DFT results

Calculations on a Zn-for-In substitution complexed with a Ga-for-In substitution in bixbyite indium oxide (space group Ia-3) with PBE0 yield an E_bind (positive if bound) for Ga(In)^{×} + Zn(In)^{×} ⇌ (Ga(In)–Zn(In))^{×} of 0.21 eV and an E_bind (positive if bound) for Ga(In)^{×} + Zn(In)′ ⇌ (Ga(In)–Zn(In))′ of 0.00 eV.
Calculations on a Si-for-Al substitution complexed with a C-for-O substitution in α-alumina (space group R-3c) with r2SCAN (remark: the host may rearrange around C_O–Si_Al(+7); C_O–Si_Al(+7) may not be converged; C_O(+6) may not be converged) yield an E_bind (positive if bound) for C(O)^{••••••} + Si(Al)^{•} ⇌ (C(O)–Si(Al))^{•••••••} of -2.01 eV.
Calculations on F on O's site next to a vacancy of Ga in beta-Ga2O3 (space group C2/m) with r2SCAN (remark: the host may rearrange around v_Ga(-2); v_Ga can rearrange into a lower defect) yield an E_bind (positive if bound) for F(O)^{•} + Va(Ga)′′ ⇌ (F(O)–Va(Ga))′ of 2.14 eV.
With PBE0, we obtain for H in an interstitial position complexed with a Si-for-Hf substitution in o-hafnium oxide (space group Pca21) an E_bind (positive if bound) for Si(Hf)^{×} + H(i)^{•} ⇌ (Si(Hf)–H(i))^{•} of 0.82 eV and an E_bind (positive if bound) for Si(Hf)^{×} + H(i)′ ⇌ (Si(Hf)–H(i))′ of 1.60 eV.
With r2SCAN, we obtain for C on N's site next to Y on Al's site in wurtzite AlN (space group P63mc) (remark: C_N–Y_Al(+4) may not be converged; C_N(+4) may not be converged) an E_bind (positive if bound) for C(N)^{••••} + Y(Al)^{×} ⇌ (C(N)–Y(Al))^{••••} of 1.40 eV.
Calculations on Ga on Si's site next to interstitial F in diamond cubic Si (space group Fd-3m) with HSE06 yield an E_bind (positive if bound) for E_F at the VBM of 0.85 eV, an E_bind (positive if bound) for E_F at midgap of 0.85 eV, an E_bind (positive if bound) for E_F at the CBM of 0.17 eV and an E_bind (positive if bound) for neutral pair from neutral constituents of 1.99 eV.
Calculations on a Si-for-Ga substitution complexed with a Mg-for-Zn substitution in InGaZnO4 (IGZO) (space group P2/m) (long-range-ordered alloy) with PBE0 yield an E_bind (positive if bound) for Mg(Zn)^{×} + Si(Ga)^{•} ⇌ (Mg(Zn)–Si(Ga))^{•} of 0.04 eV.
With HSE06, we obtain for Al on Si's site next to Si on N's site in β-Si3N4 (space group P63/m) (remark: Al_Si–Si_N(+4) may not be converged) an E_bind (positive if bound) for Al(Si)^{×} + Si(N)^{••} + 2 h⁺ ⇌ (Al(Si)–Si(N))^{••••} of 3.56 eV.
With PBE0, we obtain for a vacancy of O next to a vacancy of O in rutile GeO2 (space group P42/mnm) an E_bind (positive if bound) for Va(O)^{×} + Va(O)^{••} ⇌ (Va(O)–Va(O))^{••} of 1.92 eV, an E_bind (positive if bound) for Va(O)^{×} + Va(O)^{•} ⇌ (Va(O)–Va(O))^{•} of 1.71 eV and an E_bind (positive if bound) for Va(O)^{×} + Va(O)^{×} ⇌ (Va(O)–Va(O))^{×} of 1.19 eV.
With PBE0, we obtain for a N-for-O substitution complexed with a Ge-for-Zr substitution in monoclinic zirconia (remark: Ge_Zr–N_O(+5) has rearranged away from the named sites) an E_bind (positive if bound) for Ge(Zr)^{×} + N(O)^{•••••} ⇌ (Ge(Zr)–N(O))^{•••••} of 1.61 eV.
Calculations on O in an interstitial position complexed with a P-for-C substitution in 4H-silicon carbide with HSE06 yield an E_bind (positive if bound) for E_F at the CBM of 0.96 eV and an E_bind (positive if bound) for neutral pair from neutral constituents of 0.01 eV.
With r2SCAN, we obtain for F in an interstitial position complexed with a C-for-Si substitution in quartz (silica) (space group P3221) (remark: some electrons of C_Si–F_i(-3) may be the host's own; C_Si–F_i(-3) may not be converged; C_Si–F_i can rearrange into a lower defect; some electrons of C_Si(-2) may be the host's own; the host may rearrange around C_Si(-2); F_i can rearrange into a lower defect) an E_bind (positive if bound) for C(Si)′′ + F(i)′ ⇌ (C(Si)–F(i))′′′ of -0.66 eV.
Calculations on a vacant F site complexed with a La-for-Ca substitution in CaF2 (calcium fluoride) (space group Fm-3m) with HSE06 (remark: the host may rearrange around La_Ca(-2); some electrons of La_Ca(-2) may be the host's own; a lower state of La_Ca(-2) may be missing) yield an E_bind (positive if bound) for E_F at the CBM of -0.06 eV.
With HSE06, we obtain for P on Si's site next to a vacancy of Ge in zinc-blende SiGe (space group F-43m) (an ordered alloy) (remark: P_Si–v_Ge(-1) can rearrange into a lower defect; P_Si(+1) can rearrange into a lower defect; v_Ge(-2) can rearrange into a lower defect) an E_bind (positive if bound) for P(Si)^{•} + Va(Ge)′′ ⇌ (P(Si)–Va(Ge))′ of 1.58 eV.
Calculations on a Sn-for-Ga substitution complexed with an O-for-As substitution in ZB gallium arsenide with r2SCAN yield an E_bind (positive if bound) for O(As)^{•} + Sn(Ga)^{•} ⇌ (O(As)–Sn(Ga))^{••} of -0.29 eV.
Calculations on H in an interstitial position complexed with a vacant Sn site in tetragonal tin monoxide with HSE06 yield an E_bind (positive if bound) for Va(Sn)′′ + H(i)^{•} ⇌ (Va(Sn)–H(i))′ of 1.70 eV.